{"compound": "TiSe2(0001) [P-3m1]/MoB2(01-12) [R-3m] interface", "method": "r²SCAN+rVV10", "work of separation (WoS) [J/m^2]": 1.39, "shortest film–substrate distance [angstrom]": 2.48, "ΔΦ (TiSe2 relative to MoB2) [eV]": 1.23}
{"compound": "LaIn2Bi2", "space_group": "Cmcm", "method": "r²SCAN+rVV10", "n(La 5d) per atom summed over filled states": 2.2, "n(La 4f) per atom summed over filled states": 0.2, "occupied La 4f band center relative to the Fermi level [eV]": -1.26, "n(In 5s) per atom summed over filled states": 1.3, "occupied In 5s band center relative to the Fermi level [eV]": -4.56, "n(In 5p) per atom summed over filled states": 1.7}
{"compound": "Na3PaO4", "space_group": "Cmmm", "method": "r2SCAN", "energy above hull (E_hull) [meV per atom]": 21, "cohesive energy Ec [eV atom⁻¹]": 5.33, "ρ [g cm⁻³]": 5.45, "E_form (SOC) [eV atom⁻¹]": -2.724}
{"compound": "NiGe(011) [Pnma]/HfO2(10-1) [P21/c] interface", "method": "r²SCAN+rVV10", "shortest film–substrate distance [angstrom]": 1.83, "interface dipole (ID) [eV]": 0.91}
{"compound": "trigonal LaSc(PO4)2", "space_group": "No. 164", "method": "r2SCAN", "CBM effective mass [mₑ]": 2.90}
{"compound": "orthorhombic tungstia", "space_group": "No. 19", "system": "conduction-band electrons", "method": "HSE06+SOC", "S (300 K, doping 1e+18 cm⁻³) [uV/K]": -557, "S (300 K, doping 1e+19 cm⁻³) [uV/K]": -362, "S (300 K, doping 1e+20 cm⁻³) [uV/K]": -183, "S (300 K, doping 1e+21 cm⁻³) [uV/K]": -40}
{"compound": "monoclinic Sr3P14", "space_group": "No. 14", "method": "phonons at Γ and the response to a field (r²SCAN)", "static dielectric constant used in AMSET": 13.3, "effective polar optical phonon energy [meV]": 14}
{"compound": "wurtzite CdSe", "space_group": "P63mc", "method": "PET-OMat-S+D3(BJ) (machine-learned potential)", "formation energy [eV atom⁻¹]": -0.55, "experiment": "formation enthalpy = -136 kJ/mol, or -0.7048 eV/atom"}
{"compound": "cubic MgAgAuIn", "space_group": "No. 216", "method": "r2SCAN", "density of states at the Fermi level [per eV per atom]": 0.22}
{"compound": "BaCa(CO3)2", "space_group": "P21/m", "system": "interstitial Ca, in the growth that favours it most", "method": "r²SCAN with HSE06 band edges", "remark": "further charges may be stable", "ΔEf(q = +1) with the Fermi energy at the VBM [eV]": 2.02, "ΔEf(q = 0) with the Fermi energy at the VBM [eV]": 6.11}
{"compound": "tetragonal MnSiAsSe", "space_group": "No. 87", "method": "r2SCAN", "area-weighted mean surface energy from the Wulff construction [J/m^2]": 0.34, "dominant facet family's share of the equilibrium crystal shape (ECS) area [%]": 62, "equilibrium morphology flatness": 1, "elongation of the Wulff shape": 1.58, "sphericity of the Wulff shape": 0.88, "formation energy at a particle size of 5 nm [eV atom⁻¹]": -0.195}
{"compound": "AlTi2AsO8", "space_group": "C222", "system": "temperature: 300", "method": "Boltzmann equation in the hybrid HSE06", "orientation-averaged phonon thermal conductivity at 300 K calculated with the HSE06 hybrid functional [W/(m K)]": 19.0, "lattice contribution to the thermal conductivity at 300 K, minimized over direction (Boltzmann equation, HSE06 hybrid functional) [W/(m K)]": 18.25, "max-to-min anisotropy ratio of the phonon thermal conductivity at 300 K from HSE06 BTE calculations": 1.08, "phonon ⟨Γ/ω⟩ at 300 K (HSE06, BTE) [%]": 1.32, "fractional contribution of the wave-like channel to κph at T = 300 K (BTE, HSE06 force constants) [%]": 2.57}
{"compound": "orthorhombic Ag14ZnSn", "space_group": "No. 38", "method": "r2SCAN", "density of states at the Fermi level with spin-orbit coupling [per eV per atom]": 0.29}
{"compound": "monoclinic CdCoCl4", "space_group": "No. 12", "method": "r²SCAN+U+rVV10", "volume [A^3/atom]": 22.8}
{"compound": "Y3Mg7Ru", "space_group": "P63/mmc", "method": "r2SCAN", "ħω_max [meV]": 40}
{"compound": "orthorhombic CoNi2Ir", "space_group": "No. 25", "method": "r2SCAN", "bulk resistivity times mean free path along the axis where the product is largest [×10⁻¹⁶ Ω m²]": 9.72, "current spin polarization [%]": 46}
{"compound": "RhIn contact on c-BN(001)", "method": "r²SCAN with HSE06 band edges", "remark": "this method failed its lab check", "Schottky barrier height for electrons [eV]": 2.77, "Schottky barrier height for holes [eV]": 3.01}
{"compound": "(VO)2F4·3H2O", "space_group": "C2/c", "method": "r²SCAN+U+rVV10", "C11 [GPa]": 43.5, "C12 [GPa]": 26.5, "C13 [GPa]": 21.9, "C22 [GPa]": 85.2, "C23 [GPa]": 30.7, "C33 [GPa]": 82.4}
{"compound": "cubic CeAgCd2", "space_group": "No. 225", "method": "r2SCAN", "volume [A^3/atom]": 23.4}
{"compound": "CoB4O7", "space_group": "Cmcm", "method": "r²SCAN+U", "Weiss constant θ [K]": -13}
{"compound": "orthorhombic Ni2CuSn", "space_group": "No. 38", "method": "SevenNet-0 (machine-learned potential)", "B0 [GPa]": 152}
{"compound": "Zn2SnSb3", "space_group": "Cc", "method": "r²SCAN+rVV10", "zinc 3d density of states at the Fermi energy per eV per zinc atom": 0.027, "tin 5s density of states at the Fermi energy per eV per tin atom": 0.011, "tin 5p density of states at the Fermi energy per eV per tin atom": 0.13, "antimony 5s density of states at the Fermi energy per eV per antimony atom": 0.013, "antimony 5p density of states at the Fermi energy per eV per antimony atom": 0.64}
{"compound": "monoclinic Ag8CdAl2(51-1)", "space_group": "No. 12", "method": "r2SCAN", "remark": "on (51−1), nearest to Al", "DFT-r2SCAN reaction barrier for H2O dissociation starting from the free molecule and clean surface [eV]": 0.39, "DFT-r2SCAN reaction barrier for H2O dissociation from the adsorbed molecular precursor [eV]": 0.74, "r2SCAN transition-state energy for H2O dissociation [eV]": 0.39}
{"compound": "triclinic C7H4N3OTl", "space_group": "No. 2", "method": "r²SCAN+rVV10", "exfoliation energy [meV Å⁻²]": 16.1, "E_exf [meV per atom]": 17, "depth of the monolayer valence band maximum below the vacuum level [eV]": 4.54}